Calculated properties

crystal, space group, theory, result
La2NiCu3, Pmm2, HSE06, conventional cell volume (Z = 1) 123.9 Å³
dhcp Sm, P63/mmc, r2SCAN, unit cell volume (4 atoms) 135.4 Å³; volume per atom 33.85 Å³
InB2N2P, P3m1, PBEsol, unit-cell volume 65.85 Å³; number of atoms in the cell 6
Cd3Zn2Sn, P4/mmm, PBEsol, unit-cell volume 118.9 Å³; number of atoms in the cell 6; volume per atom 19.81 Å³
OsSi2, Fm-3m, PBEsol, cell volume V (Z = 4) 183.3 Å³
Tl16Hg7MoTe16, Cm, r2SCAN+rVV10, unit cell volume (Z = 2) 2673 Å³
Nb15Co, Cmmm, r2SCAN, cell volume (32 atoms) 560.0 Å³
HfAu4, I4/m, LDA, unit cell volume (10 atoms) 169.8 Å³; volume per atom 16.98 Å³